DFT results

When P2₁/c zirconia(111) with a Pnma iron monoboride (110) overlayer is calculated with r2SCAN+rVV10 with HSE06 band edges (remark: this method failed a lab check: a barrier's change between two metals on one substrate), the φBn is 1.83 eV and the φBp is 3.37 eV.

When Ag on Si is measured, the Schottky barrier for electrons is 0.78 eV (300 K) and the Schottky barrier for holes is 0.54 eV (300 K, typical value, clean interface, zero field). We ran r2SCAN with HSE06 band edges on Ag on Si(001) and found that its φBn is 0.666 eV and its φBp is 0.453 eV.

We ran r2SCAN+rVV10 with HSE06 band edges on I4/mcm TiSb2(112) on Pnma CaSc2O4(100) (remark: this method failed a lab check: a barrier's change between two metals on one substrate) and found that its φBn is 2.11 eV and its φBp is 3.09 eV.

When the TiC(111)/4H-SiC(0001) contact is calculated with HSE06 (remark: the cell has a built-in field; an idealized interface; the same calculation in r2SCAN failed its lab check on Si and Ge), the barrier height for electrons (ΦB,n) is 1.27 eV and the p-type SBH is 1.87 eV.